DFT results

| Compound | Symmetry | Method | Result |
|---|---|---|---|
| Zr-Cu-Sn compound ZrCuSn2 | P4/nmm | r²SCAN | volume of the conventional unit cell (8 atoms) 160.6 Å³ |
| PtTl2 | I4/mcm | r²SCAN | volume of the conventional unit cell (Z = 4) 271.1 Å³; volume per atom 22.59 Å³ |
| Mo2S3Te | P3m1 | rVV10 | volume of the conventional unit cell 121.7 Å³; number of formula units Z 1 |
| Cr | Im-3m | GGA-PBEsol | volume of the conventional unit cell 22.35 Å³; number of atoms in the cell 2 |